DFT results

Ta-V-W compound Ta₃VW₄ (space group P4/mmm, #123) by LDA -> conventional cell volume (Z = 1) 125.6 Å³, volume per atom 15.70 Å³
Mg9Ni4Al2O16 (space group P4/mmm) by r2SCAN+U -> conventional cell volume (31 atoms) 288.9 Å³
strontium zinc germanide Sr₂ZnGe₃ (space group Fmmm, #69) by r2SCAN -> conventional cell volume (Z = 8) 1178 Å³
BaBi2As (space group C2/m) by MACE-MPA-0 (machine-learned potential) -> conventional cell volume 568.1 Å³, number of formula units Z 4, volume per atom 35.51 Å³
Mg-Y compound Mg₃Y (space group Pm3̄m, #221) by HSE06 -> conventional cell volume (4 atoms) 101.6 Å³
RbTlPdF₃Br (space group Pm, #6) by r2SCAN -> conventional cell volume (7 atoms) 156.6 Å³
In₅GaAs₄Sb₂ (space group P3m1, #156) by HISS -> conventional cell volume (Z = 1) 348.9 Å³
ytterbium chloride YbCl₂ (space group Pbca, #61) by r2SCAN -> conventional cell volume (Z = 8) 595.9 Å³, volume per atom 24.83 Å³